DFT results

compound & symmetry & theory & density of states at the Fermi level [per eV per atom] \\
\hline
AuAlSn & P4/nmm, tetragonal & r²SCAN & 0.33 \\
MnNi2PdN & P4/mmm & r²SCAN & 0.57 \\
Hf$_{2}$MoSn & P4/mmm, tetragonal & r²SCAN & 0.38 \\
MgCo2Al & P4/mmm & r²SCAN & 0.45 \\
Sr$_{2}$Ru$_{5}$B$_{4}$ & Fmmm, orthorhombic & r²SCAN & 0.55 \\
Y$_{8}$AuSe$_{4}$S$_{3}$ & R-3m, rhombohedral & r²SCAN & 0.55 \\
U$_{2}$Mn$_{3}$Si$_{5}$ & P4/mnc, tetragonal & r²SCAN & 0.74 \\
In$_{4}$SbS$_{8}$ & Cm, monoclinic & r2SCAN+rVV10 & 0.047 \\
Ba2Rh3Sn & R-3m & r²SCAN & 0.50 \\
YScCu2 & P4/mmm & r²SCAN & 0.60 \\
Cr$_{3}$C$_{2}$ & Cmcm, orthorhombic & r²SCAN & 0.40 \\
Mg$_{3}$FePt$_{12}$ & P4/mmm, tetragonal & r²SCAN & 0.82 \\
RuIrZn$_{6}$ & Pmm2, orthorhombic & r²SCAN & 0.28 \\
Ti$_{2}$AgIn$_{3}$ & P4/mmm, tetragonal & r²SCAN & 0.54 \\
Ag$_{3}$PuCl$_{8}$ & C2/m, monoclinic & r2SCAN+rVV10 & 0.56 \\
YNb$_{4}$S$_{8}$ & P6$_{3}$/mmc, hexagonal & r²SCAN & 0.31 \\